According to r2SCAN, Sr2PaH8 (space group No. 71) has a shortest H–H bond length of 2.17 Å, a minimum protactinium–hydrogen bond distance d_min of 2.25 Å and a minimum strontium–hydrogen bond distance d_min of 2.40 Å.
According to r2SCAN, Pt2O3F2 (space group No. 2) has a minimum platinum–oxygen bond distance d_min of 1.93 Å and a minimum platinum–fluorine bond distance d_min of 2.01 Å.
According to r²SCAN+rVV10, PbUTaS6 (space group P-31c) has a minimum tantalum–sulfur bond distance d_min of 2.44 Å, a minimum uranium–sulfur bond distance d_min of 2.60 Å and a minimum lead–sulfur bond distance d_min of 2.92 Å.
According to r²SCAN+rVV10, stannite-type Cu2HgSnTe4 has a minimum copper–tellurium bond distance d_min of 2.57 Å, a minimum tin–tellurium bond distance d_min of 2.80 Å and a minimum mercury–tellurium bond distance d_min of 2.83 Å.
At the r2SCAN level, Zr4SiC2Sb (space group No. 187) shows a minimum zirconium–carbon bond distance d_min of 2.32 Å, a minimum zirconium–silicon bond distance d_min of 2.84 Å and a minimum zirconium–antimony bond distance d_min of 3.02 Å.
At the r2SCAN level, Ni9CuSb2 (space group P4/mmm) shows a minimum nickel–copper bond distance d_min of 2.46 Å, a shortest Ni–Ni bond length of 2.46 Å and a minimum nickel–antimony bond distance d_min of 2.58 Å.
According to r2SCAN, RbBa2OsO6 (space group No. 14) has a minimum osmium–oxygen bond distance d_min of 1.86 Å, a minimum barium–oxygen bond distance d_min of 2.61 Å and a minimum rubidium–oxygen bond distance d_min of 2.71 Å.
At the r2SCAN level, NiCu5Zn (space group No. 8) shows a shortest Cu–Cu bond length of 2.48 Å, a minimum nickel–copper bond distance d_min of 2.50 Å and a minimum nickel–zinc bond distance d_min of 2.50 Å.
According to r2SCAN, NbMnCo2 (space group No. 225) has a minimum manganese–cobalt bond distance d_min of 2.58 Å and a minimum niobium–cobalt bond distance d_min of 2.58 Å.
At the r2SCAN level, Ba8Pt4Au (space group No. 8) shows a minimum barium–platinum bond distance d_min of 3.10 Å and a minimum barium–gold bond distance d_min of 3.31 Å.
According to r²SCAN+rVV10, Nb3ICl7 (space group No. 156) has a minimum niobium–chlorine bond distance d_min of 2.44 Å and a minimum niobium–iodine bond distance d_min of 2.74 Å.
According to r2SCAN, VAl (space group No. 11) has a minimum vanadium–aluminum bond distance d_min of 2.56 Å.
At the r²SCAN+rVV10 level, LaAc2P3 (space group Immm) shows a minimum lanthanum–phosphorus bond distance d_min of 3.05 Å and a minimum actinium–phosphorus bond distance d_min of 3.11 Å.
According to r2SCAN, Mg8IrBi2 (space group C2/m) has a minimum magnesium–iridium bond distance d_min of 2.65 Å, a shortest Mg–Mg bond length of 2.73 Å and a minimum magnesium–bismuth bond distance d_min of 2.97 Å.
At the r2SCAN level, Zn2Ga3Al7 (space group P2/m) shows a shortest Al–Al bond length of 2.57 Å, a minimum gallium–aluminum bond distance d_min of 2.65 Å and a minimum zinc–aluminum bond distance d_min of 2.76 Å.
According to r2SCAN, Na2Sr2TeO6 (space group C2/m) has a minimum tellurium–oxygen bond distance d_min of 1.95 Å, a minimum sodium–oxygen bond distance d_min of 2.31 Å and a minimum strontium–oxygen bond distance d_min of 2.50 Å.
At the r²SCAN+U level, LiPbNpCl6 (space group No. 163) shows a minimum lithium–chlorine bond distance d_min of 2.61 Å, a minimum neptunium–chlorine bond distance d_min of 2.75 Å and a minimum lead–chlorine bond distance d_min of 2.91 Å.
At the r²SCAN+rVV10 level, CsVH2Br8 (space group No. 2) shows a minimum hydrogen–bromine bond distance d_min of 1.46 Å, a minimum vanadium–bromine bond distance d_min of 2.41 Å and a minimum cesium–bromine bond distance d_min of 3.71 Å.
At the r²SCAN+U+rVV10 level, VHBr4 (space group No. 15) shows a minimum hydrogen–bromine bond distance d_min of 1.71 Å and a minimum vanadium–bromine bond distance d_min of 2.51 Å.
At the r2SCAN level, LiZnPdF6 (space group No. 102) shows a minimum palladium–fluorine bond distance d_min of 1.94 Å, a minimum lithium–fluorine bond distance d_min of 1.95 Å and a minimum zinc–fluorine bond distance d_min of 1.96 Å.
According to r2SCAN, CaPd3P2 (space group No. 12) has a shortest P–P bond length of 2.15 Å, a minimum palladium–phosphorus bond distance d_min of 2.35 Å and a minimum calcium–phosphorus bond distance d_min of 2.98 Å.
According to r2SCAN, MgCuSi (space group No. 129) has a minimum copper–silicon bond distance d_min of 2.42 Å and a minimum magnesium–silicon bond distance d_min of 2.71 Å.
At the r²SCAN+rVV10 level, C12H6F2N2O4Zn (space group No. 43) shows a minimum carbon–hydrogen bond distance d_min of 1.08 Å, a minimum carbon–oxygen bond distance d_min of 1.25 Å, a minimum carbon–nitrogen bond distance d_min of 1.33 Å, a minimum carbon–fluorine bond distance d_min of 1.34 Å, a shortest C–C bond length of 1.38 Å and a minimum zinc–oxygen bond distance d_min of 2.02 Å.
According to r2SCAN, Ba2Mn2PuN6 (space group No. 166) has a minimum manganese–nitrogen bond distance d_min of 1.69 Å, a minimum plutonium–nitrogen bond distance d_min of 2.23 Å and a minimum barium–nitrogen bond distance d_min of 3.02 Å.